Simulation summary

Q: What does r2SCAN+SOC give for Li2SrSe2 (P-3m1)?
A: The SOC-induced split-off energy of the valence band is 0.39 eV, the SOC-induced valence-band spin splitting is 0.00 meV, the valence-band spin-splitting strength α$_{v}$ is 0.00 eV Å, the spin splitting Δ$_{CB}$ is 0.00 meV and the spin-splitting parameter α of the conduction band is 0.00 eV Å.

Task: estimate the r2SCAN+SOC result for ZnCaCl$_{4}$ (I4$_{1}$/a).
Answer: SOC-induced split-off energy of the valence band 0.094 eV, SOC-induced valence-band spin splitting 0.00 meV, valence-band spin-splitting strength α$_{v}$ 0.00 eV Å, spin splitting Δ$_{CB}$ 0.00 meV and spin-splitting parameter α of the conduction band 0.00 eV Å

Q: What does r2SCAN+SOC give for stannite Cu2ZnSiTe4 (I-42m)?
A: The SOC-induced split-off energy of the valence band is 0.54 eV, the SOC-induced valence-band spin splitting is 0.00 meV, the valence-band spin-splitting strength α$_{v}$ is 0.14 eV Å, the spin splitting Δ$_{CB}$ is 21 meV and the spin-splitting parameter α of the conduction band is 0.54 eV Å.

Q: What does r2SCAN+SOC give for lead(IV) sulfide (Pa$\bar{3}$)?
A: The SOC-induced split-off energy of the valence band is 0.048 eV, the SOC-induced valence-band spin splitting is 0.00 meV, the valence-band spin-splitting strength α$_{v}$ is 0.00 eV Å, the spin splitting Δ$_{CB}$ is 0.00 meV and the spin-splitting parameter α of the conduction band is 0.00 eV Å.

Task: estimate the r2SCAN+SOC result for Ba3Ce2ZrAs6 (C2/m).
Answer: SOC-induced split-off energy of the valence band 0.097 eV, SOC-induced valence-band spin splitting 0.00 meV, valence-band spin-splitting strength α$_{v}$ 0.00 eV Å, spin splitting Δ$_{CB}$ 0.00 meV and spin-splitting parameter α of the conduction band 0.00 eV Å

Q: What does r2SCAN+SOC give for Be$_{3}$YAs$_{3}$ (R$\bar{3}$)?
A: The SOC-induced split-off energy of the valence band is 0.33 eV, the SOC-induced valence-band spin splitting is 0.00 meV, the valence-band spin-splitting strength α$_{v}$ is 0.00 eV Å, the spin splitting Δ$_{CB}$ is 0.00 meV and the spin-splitting parameter α of the conduction band is 0.00 eV Å.

Task: estimate the r2SCAN+SOC result for Au$_{2}$CdI$_{4}$ (I$\bar{4}$).
Answer: SOC-induced split-off energy of the valence band 0.39 eV, SOC-induced valence-band spin splitting 0.00 meV, spin splitting Δ$_{CB}$ 0.00 meV and spin-splitting parameter α of the conduction band 0.12 eV Å

Q: What does r2SCAN+SOC give for ScCuTe$_{2}$ (C2/m)?
A: The SOC-induced split-off energy of the valence band is 0.70 eV, the SOC-induced valence-band spin splitting is 0.00 meV, the valence-band spin-splitting strength α$_{v}$ is 0.00 eV Å, the spin splitting Δ$_{CB}$ is 0.00 meV and the spin-splitting parameter α of the conduction band is 0.00 eV Å.